[DFT-HSE06] La2PtNiZn4 in No. 38: volume of the unit cell = 315.5 Å³, number of formula units Z = 2, volume per atom = 19.72 Å³